Simulation summary

Cs2MnF5 (P4/mmm, No. 123) was studied in r2SCAN+U (remark: without LO-TO splitting), where its highest zone-center phonon equals 555 cm⁻¹.

Within LC-ωPBE, Cs3RbAg2Bi2 (Pm, No. 6) (remark: without LO-TO splitting) is found to have a highest zone-center phonon of 179 cm⁻¹.

Hf2TiPt4Sb4 (I-42m, No. 121) was studied in r2SCAN (remark: without LO-TO splitting), where its highest zone-center phonon equals 256 cm⁻¹.

Within r2SCAN, AlB2-type VB2 (P6/mmm) (remark: without LO-TO splitting) is found to have a highest zone-center phonon of 935 cm⁻¹.

Within r2SCAN, MgAl2Si2 (P-3m1, No. 164) (remark: without LO-TO splitting) is found to have a highest zone-center phonon of 388 cm⁻¹.

Within r2SCAN, B4TeO8 (C2/c, No. 15) (remark: without LO-TO splitting) is found to have a highest zone-center phonon of 1213 cm⁻¹.

MgSc3O (Pm-3m, No. 221) was studied in LDA (remark: without LO-TO splitting), where its highest zone-center phonon equals 450 cm⁻¹.

Within PET-OMat-S (machine-learned potential), Ru2CoAl3 (P4/mmm, No. 123) (remark: without LO-TO splitting) is found to have a highest zone-center phonon of 360 cm⁻¹.

Within MACE-MPA-0 (machine-learned potential), Sr2Ag2CoO2S2 (I4/mmm, No. 139) (remark: without LO-TO splitting) is found to have a highest zone-center phonon of 386 cm⁻¹.

Within PBEsol, ZnSiAs2 (R3m) (+2% biaxial strain in the (11-20) plane, other dimensions held) (remark: without LO-TO splitting) is found to have a highest zone-center phonon of 408 cm⁻¹.

Within PBEsol, ordered Sn0.2Ge0.1Si0.7 (R3m, No. 160) (remark: without LO-TO splitting) is found to have a highest zone-center phonon of 475 cm⁻¹.

AlNbO4 (Cmmm, No. 65) was studied in r2SCAN (remark: without LO-TO splitting), where its highest zone-center phonon equals 839 cm⁻¹.